Calculated properties

With r2SCAN meta-GGA, we obtain for the (010) surface plane of barium ruthenium iridium oxide (Ba4RuIr2O10) (Cmc21) (terminated by 2 O, with 2 Ba and RuIrO2 beneath) a surface energy of 0.71 J/m2. With r2SCAN+rVV10, we obtain for the (130) surface of TlGaSe2 (C2/c) (remark: perhaps lowered by a distortion) a surface energy of 0.23 J/m2. With r2SCAN+rVV10, we obtain for PbAl6P6Te2S24(001) (P1) a surface energy of 0.14 J/m2. Calculations on the (10-11) surface of ZrNb3Mn6Fe2 (P3m1) with r2SCAN meta-GGA yield a surface energy of 2.38 J/m2. With r2SCAN meta-GGA, we obtain for the (10-12) surface plane of magnesium iridium boride (MgIrB) (P6222) a surface energy of 1.81 J/m2. With r2SCAN meta-GGA, we obtain for AlSiS(0001) (R-3m) a surface energy of 0.03 J/m2. With GGA-PBEsol, we obtain for the (100) surface plane of rhodium palladium arsenide (RhPdAs) (P4/nmm) (7.7 Å thick layer) a surface energy of 1.46 J/m2. With r2SCAN meta-GGA, we obtain for the (010) surface plane of titanium vanadium boride (TiVB3) (Cmcm) a surface energy of 4.00 J/m2. Calculations on the (010) surface plane of silver cadmium gallium telluride (AgCdGaTe3) (Cm) (AgCdGaTe3-terminated, with AgCdGaTe3 beneath) with r2SCAN+rVV10 yield a surface energy of 0.34 J/m2. With r2SCAN meta-GGA, we obtain for ordered Hf1.5Ti0.5N(013) (Amm2) a surface energy of 2.18 J/m2. With r2SCAN meta-GGA, we obtain for ordered Cd0.25Zn0.75Sb2(001) (C2) a surface energy of 0.28 J/m2. With r2SCAN+rVV10, we obtain for cesium auride(100) (Fm-3m) a surface energy of 0.17 J/m2. With r2SCAN meta-GGA, we obtain for the (101) surface of Ba6ZnAl (I4/mmm) (ending in half a plane of Zn over Ba) a surface energy of 0.40 J/m2. With r2SCAN meta-GGA, we obtain for wurtzite-derived zinc titanium nitride(100) a surface energy of 1.73 J/m2. With r2SCAN meta-GGA, we obtain for the (113) surface plane of tantalum molybdenum nitride (TaMo5N9) (Cm) a surface energy of 2.21 J/m2. Calculations on copper(I) oxide(111) (Fd-3m) (terminated by half a plane of Cu, with O beneath) with r2SCAN meta-GGA yield a surface energy of 0.63 J/m2. With r2SCAN meta-GGA, we obtain for the (0001) surface plane of zirconium nitride (Zr3N) (P63/mmc) a surface energy of 1.85 J/m2. Calculations on the (001) surface plane of strontium rhodium boride (SrRh2B2) (Fddd) (Rh-terminated, with SrB2 beneath) with r2SCAN meta-GGA yield a surface energy of 1.84 J/m2. With r2SCAN meta-GGA, we obtain for the (101) surface of HfZrO4 (I-4m2) a surface energy of 1.05 J/m2. With r2SCAN meta-GGA, we obtain for the (100) surface plane of titanium tin oxide (Ti2SnO6) (P42/mnm) a surface energy of 1.03 J/m2. With r2SCAN meta-GGA, we obtain for KAg(NO3)F(211) (P212121) a surface energy of 0.23 J/m2. With GGA-PBEsol, we obtain for the (103) surface plane of Ni-Rh-Ga compound Ni3RhGa4 (P4/mmm) (spin-restricted) a surface energy of 1.45 J/m2. With r2SCAN meta-GGA, we obtain for Cs3PuO4(OH)2·3H2O(11-1) (C2/c) (H-terminated, with 2 Cs beneath) a surface energy of 0.21 J/m2. Calculations on Sr4SbTe2Cl(100) (I4/mmm) (16.3 Å thick layer) with SevenNet-0 (machine-learned potential) yield a surface energy of 0.23 J/m2.